C6H4N2O4 (space group P21/c)
functional: r2SCAN+rVV10
hole effective mass along the a axis: 2.6 mₑ
m_h* along b: 31 mₑ
out-of-plane hole effective mass (⊥ ab): 43 mₑ

Ag2PS3 (space group P212121)
functional: r2SCAN meta-GGA
hole effective mass along the a axis: 1.1 mₑ
c-axis hole mass m_h,c: 5.9 mₑ
m_h* along b: 7.0 mₑ

PrCo(CN)6 (space group P63/mmc)
functional: r2SCAN meta-GGA
m_h* (ab plane): 12 mₑ
c-axis hole mass m_h,c: 2.6 mₑ

Ca4MgSi2N6 (space group Fddd)
functional: r2SCAN meta-GGA
hole effective mass along the a axis: 0.60 mₑ
c-axis hole mass m_h,c: 5.0 mₑ
m_h* along b: 22 mₑ

BaSr₂S₃ (space group P-3m1)
functional: r2SCAN+rVV10
m_h* (ab plane): 0.94 mₑ
c-axis hole mass m_h,c: 1.0 mₑ

NiV₃(PO₄)₄ (space group Pm)
functional: r2SCAN+U
m_h* along b: 3.4 mₑ
hole effective mass along the a axis: 4.2 mₑ

Nb3AsP6O24 (space group R3)
functional: r2SCAN meta-GGA
m_h* (ab plane): 6.4 mₑ
c-axis hole mass m_h,c: 6.6 mₑ

FeTa₂F₁₂ (space group P-1)
functional: r2SCAN+U+rVV10
m_h* along b: 15 mₑ

Na₂InCrS₄ (space group P2/m)
functional: r2SCAN meta-GGA
m_h* along b: 0.43 mₑ
hole effective mass along the a axis: 4.1 mₑ

Tl3ErBi2Se6 (space group C2/m)
functional: r2SCAN+rVV10
hole effective mass at 6° from the c* axis: 0.48 mₑ
effective hole mass along a direction 6° from the a axis: 1.0 mₑ
m_h* along b: 1.2 mₑ

KCu7CdO2(SeO3)2Cl9 (space group C2/m)
functional: r2SCAN meta-GGA
m_h* along b: 2.5 mₑ
hole effective mass along the a axis: 6.1 mₑ

MnP₄O₁₂ (space group Pbcn)
functional: r2SCAN+U
hole effective mass along the a axis: 21 mₑ
c-axis hole mass m_h,c: 21 mₑ

Rb₃MoF₇ (space group Cm)
functional: r2SCAN+U
hole effective mass at 7° from [10−1]: 42 mₑ

Sn₂SiSe₄ (space group P2₁/c)
functional: r2SCAN+rVV10
effective hole mass along a direction 14° from the a axis: 0.36 mₑ
hole effective mass at 14° from the c* axis: 0.57 mₑ
m_h* along b: 1.2 mₑ

C8H11BO4 (space group P-1)
functional: r2SCAN+rVV10
m* of holes at 20° from the normal to (100): 2.6 mₑ
hole effective mass at 20° from [1−1−1]: 7.6 mₑ
hole effective mass at 21° from [01−1]: 15 mₑ

CaIrSiO₆ (space group P-31c)
functional: r2SCAN meta-GGA
m_h* (ab plane): 4.5 mₑ
c-axis hole mass m_h,c: 4.5 mₑ

SO3 (space group Ama2)
functional: r2SCAN+rVV10
hole effective mass along the a axis: 4.0 mₑ
c-axis hole mass m_h,c: 33 mₑ
m_h* along b: 42 mₑ

Li2Mg5H12 (space group C2/m)
functional: r2SCAN meta-GGA
m_h* along b: 0.89 mₑ
m* of holes at 3° from the normal to (100): 1.1 mₑ
m_h* (3° from c): 1.8 mₑ

Ba₂OI₂ (space group Ibam)
functional: r2SCAN+rVV10
c-axis hole mass m_h,c: 1.8 mₑ
hole effective mass along the a axis: 1.8 mₑ
m_h* along b: 4.3 mₑ

RbLiTiSe₃ (space group C2/c)
functional: r2SCAN+rVV10
hole effective mass at 14° from the c* axis: 0.33 mₑ
effective hole mass along a direction 14° from the a axis: 0.51 mₑ
m_h* along b: 2.2 mₑ

C19H20O4 (space group P1)
functional: r2SCAN+rVV10
effective hole mass along a direction 7° from the a axis: 5.8 mₑ
hole effective mass at 11° from the c* axis: 13 mₑ
m_h* (5° from b*): 39 mₑ

CsBiCuCl₆ (space group C2)
functional: r2SCAN+rVV10
m_h* along b: 9.2 mₑ
m* of holes at 12° from the normal to (100): 9.3 mₑ
m_h* (12° from c): 16 mₑ

RbCaMnCl₅ (space group C2/c)
functional: r2SCAN+U+rVV10
effective hole mass along a direction 7° from the a axis: 1.6 mₑ
m_h* along b: 4.0 mₑ
hole effective mass at 7° from the c* axis: 4.0 mₑ

CrVS₃ (space group P2₁/m)
functional: r2SCAN meta-GGA
m_h* along b: 2.2 mₑ
m_h* (24° from c): 4.2 mₑ
m* of holes at 24° from the normal to (100): 12 mₑ